Simulation summary

VZn7 (space group Fm-3m, cubic) by PBEsol+DMFT -> electronic heat capacity coefficient γ 13.768 mJ/(mol K²)
Fe4GaHf (space group F-43m, cubic) by DFT (r2SCAN) -> energy above hull 88 meV/atom, cohesive energy 4.77 eV/atom, states at Fermi level 0.87 per eV per atom, unenhanced Sommerfeld coefficient 12.30 mJ/(mol K²), density 9.67 g/cm³, formation energy with spin-orbit coupling -0.130 eV/atom
As3Ga3Ge2TeZn (space group P-3m1, trigonal) by r2SCAN+rVV10, harmonic, at constant volume -> harmonic heat capacity at 298 K by r2SCAN 234 J/(mol K)
AsPaSe (space group I4/mmm, tetragonal) by DFT (r2SCAN) -> energy above hull 33 meV/atom, cohesive energy 5.24 eV/atom, states at Fermi level 0.46 per eV per atom, unenhanced Sommerfeld coefficient 3.21 mJ/(mol K²), density 9.43 g/cm³, formation energy with spin-orbit coupling -1.326 eV/atom